Q: What does revPBE give for Ga₅AlBi₆ (space group Cm)?
A: The unit cell volume is 836.5 Å³ and the number of formula units Z is 2.

Task: estimate the r2SCAN+rVV10 result for Ag₃TeI (space group R3).
Answer: unit cell volume (hexagonal axes) 393.4 Å³ and number of formula units Z 3

Task: estimate the r2SCAN+D3 result for zincblende AlP.
Answer: unit cell volume 162.5 Å³, number of formula units Z 4 and volume per atom 20.31 Å³

Task: estimate the PET-OMat-S (machine-learned potential) result for Ta2RhRu (space group P4/mmm).
Answer: unit cell volume 64.18 Å³ and number of atoms in the cell 4

Q: What does HSE give for Ti₆PdPt (space group Pm-3)?
A: The unit cell volume (Z = 1) is 126.8 Å³.

Q: What does r2SCAN+SOC give for ScTe (space group P4/nmm)?
A: The unit cell volume is 102.7 Å³ and the number of formula units Z is 2.

Q: What does r²SCAN give for HfPdCuGa₂ (space group I-4m2)?
A: The unit cell volume (10 atoms) is 159.1 Å³.

Q: What does r2SCAN+SOC give for MoGeSi (space group I4mm)?
A: The unit cell volume is 85.13 Å³ and the number of formula units Z is 2.

Q: What does rev-vdW-DF2 give for Zn2SeTe (space group C2/m)?
A: The unit cell volume (16 atoms) is 382.5 Å³.

Q: What does r2SCAN+rVV10 give for C₁₇H₁₇NO (space group P2₁)?
A: The unit cell volume (Z = 2) is 648.0 Å³.

Task: estimate the r²SCAN result for Cu₂MgO₄ (space group I4₁/a).
Answer: unit cell volume (28 atoms) 268.2 Å³ and volume per atom 9.580 Å³

Q: What does rSCAN give for zincblende ZnO?
A: The unit cell volume is 94.01 Å³, the number of formula units Z is 4 and the volume per atom is 11.75 Å³.

Q: What does PBE+U give for V₇ZnO₁₂ (space group P-1)?
A: The unit cell volume is 211.0 Å³, the number of formula units Z is 1 and the volume per atom is 10.55 Å³.

Task: estimate the r2SCAN+D3(BJ) result for Ba₅Hg (space group C2/m).
Answer: unit cell volume (12 atoms) 639.3 Å³

Task: estimate the HSEsol result for ordered ZnTe₀.₈S₀.₂ (space group R3m).
Answer: unit cell volume (hexagonal axes, 30 atoms) 786.0 Å³ and volume per atom 26.20 Å³

Q: What does r²SCAN give for Co₂AlSi₂ (space group P-3m1)?
A: The unit cell volume is 60.15 Å³ and the number of formula units Z is 1.

Task: estimate the HSE result for SrCaS6 (space group P-4).
Answer: unit cell volume 171.8 Å³ and number of atoms in the cell 8

Task: estimate the r²SCAN result for cubic SrTiO₃.
Answer: unit cell volume (5 atoms) 59.64 Å³

Q: What does GFN1-xTB (tight binding) give for β-Ti?
A: The unit cell volume (2 atoms) is 35.60 Å³.

Q: What does EAM (force field) give for Zr2CoNi (space group Amm2) (remark: doubtful: it relaxed to a cell whose proportions differ from the given one's by over 8%)?
A: The unit cell volume (8 atoms) is 128.1 Å³.

Q: What does optPBE-vdW give for VTe3 (space group P21/m)?
A: The unit cell volume (Z = 2) is 223.5 Å³.

Q: What does PET-MAD-S 1.6 (machine-learned potential) give for Cu₄Zn₄Al (space group I4/mmm)?
A: The unit cell volume (Z = 2) is 229.9 Å³ and the volume per atom is 12.77 Å³.

Q: What does GGA-PBE give for TiN (space group P6₃/mmc)?
A: The unit cell volume (Z = 2) is 39.70 Å³.

Task: estimate the r2SCAN+SOC result for Au2SbCuIn2 (space group P-4m2).
Answer: unit cell volume 133.7 Å³ and number of formula units Z 1

Task: estimate the HISS+SOC result for MgSb₂O₆ (space group C2/m).
Answer: unit cell volume (18 atoms) 217.3 Å³

Task: estimate the GGA-PBEsol result for Pb2HfTiO6 (space group Pmm2).
Answer: unit cell volume 134.1 Å³ and number of atoms in the cell 10

Q: What does GGA-PBEsol give for Sn₃Pb₃Si₂ (space group P3m1)?
A: The unit cell volume (Z = 1) is 262.4 Å³.

Task: estimate the r²SCAN result for Tl₃SeO₄F (space group I4/mcm).
Answer: unit cell volume (Z = 4) 673.9 Å³ and volume per atom 18.72 Å³

Task: estimate the GAM result for Cs₄KCuO₂S (space group P4/mmm).
Answer: unit cell volume (9 atoms) 326.6 Å³ and volume per atom 36.28 Å³

Q: What does OFR2 give for pyrite-type PdSe₂?
A: The unit cell volume (12 atoms) is 236.5 Å³.

Task: estimate the r²SCAN result for MgZnIn (space group P63/mmc).
Answer: unit cell volume (12 atoms) 241.3 Å³

Task: estimate the r2SCANh result for KAg₂SbS₄ (space group I-42m).
Answer: unit cell volume 406.4 Å³ and number of formula units Z 2